Computed values

LaSbS2Br2 [P21/c, No. 14], sulfur monovacancy, Wyckoff position 4e at (0.16, 0.07, 0.81) by r2SCAN+rVV10 with HSE06 band edges (remark: further charges may be stable) -> free-to-bound emission linewidth at room temperature (electron capture in charge state +1) 0.47 eV
Zr3SiC [Pm-3m] by OFR2 -> volume per atom 17.6 A^3/atom
Y2Cu3AuAl4 [P-4m2, No. 115] by r²SCAN -> Y-4d N(EF) per eV per Y atom 0.87, Cu-3d N(EF) per eV per Cu atom 0.098, Au-5d N(EF) per eV per Au atom 0.11, Al-3p N(EF) per eV per Al atom 0.39
VRh2Pt8 [C2/m, No. 12] by r2SCAN + SOC -> magnetocrystalline anisotropy constant 2.66 MJ/m³, magneto-crystalline anisotropy energy E_MCA 0.90 meV per magnetic atom, net spin magnetization 0.10 T